Calculated properties

r2SCAN+U+rVV10 predicts that CsTi2Cl7 (No. 11) has a bulk over shear modulus of 1.86, a longitudinal sound speed of 3.16 km/s, a transverse sound speed of 1.77 km/s, a mean sound speed of 1.97 km/s, a Debye temperature of 197 K and a minimum lattice thermal conductivity of 0.42 W/(m K).

r²SCAN predicts that Mg5In6Bi (No. 71) (remark: metallic, and in good metals electrons carry most of the heat) has a bulk over shear modulus of 4.75, a longitudinal sound speed of 3.16 km/s, a transverse sound speed of 1.28 km/s, a mean sound speed of 1.45 km/s, a Debye temperature of 150 K and a minimum lattice thermal conductivity of 0.38 W/(m K).